trigonal CaBeAsI in No. 164 by r²SCAN → electron effective mass for density of states calculations 1.94 m0, lightest principal electron mass 0.29 m0, largest principal value of the conduction-band effective mass tensor 12.95 m0, vertical energy gap from the conduction band edge to the next band up 0.56 eV, density of states effective mass of holes mdh 1.60 m0, smallest principal effective mass of holes 0.47 m0
rhombohedral NaIrS2 in No. 166, H interstitial (H_{i}) by r2SCAN, against HSE06's band edges → defect donor level below the conduction band edge 1.01 eV, acceptor ionization energy 1.15 eV, deepest defect level measured from the nearest band edge 1.01 eV
delta-CsPbI3 by r2SCAN+rVV10 → mass density 5.39 g/cc, ΔE vs. competing phases -22 meV per atom, cohesive energy per atom 2.84 eV atom⁻¹
tetragonal Ba2CoF6 in No. 139 by PBEsol+U+V (U and V by linear response) → PBEsol+U+V max. site moment 2.55 μ_B